Q: What does r2SCAN+rVV10 give for C13H11N3O7 (P21)?
A: The electron density of states mass is 8.0 m_e, the effective density of conduction states at 300 K is 5.7e+20 per cm³, the distance to the next conduction band is 0.06 eV, the hole mass is 14 m_e, the hole density of states mass is 8.2 m_e and the effective density of valence states at 300 K is 5.9e+20 per cm³.